Computed values

crystal & symmetry & theory & hole mobility at 300 K (mean over directions) [cm²/(V s)] & hole mobility at 300 K (in the basal plane) [cm²/(V s)] & hole mobility at 300 K (along c) [cm²/(V s)] \\
\hline
AlCaSiH & No. 156 & PBEsol on HSE06 bands+SOC & 360.3 & 420.1 & 240.8 \\